Calculated properties

crystal, symmetry, case, method, remark, static k value, experiment
ScZn₂SbS₆, R3, -, r²SCAN, doubtful, 29.7, -
Th₂N₂Se, P3̄m1, +2% uniaxial strain along [1-100], GGA-PBEsol, -, 21.7, -
DyNiBi, F-43m, -, r²SCAN, -, 22.6, -
Bi2Se3, P21/m, -, r2SCAN and r2SCAN+rVV10, -, 52.3, Bi2Se3 (R-3m): static permittivity = 113 (in the basal plane)
K₄CdV₅O₁₅Cl, P4, -, r²SCAN, -, 15.0, -
K₂ZnCdSTe₂, Cm, -, GGA-PBEsol, -, 12.1, -
artroeite (PbAl(OH)₂F₃), -, -, r2SCAN and r2SCAN+rVV10, -, 11.2, -
C₈H₁₄O₁₂Sr₂, P2₁/c, -, r2SCAN and r2SCAN+rVV10, -, 5.1, -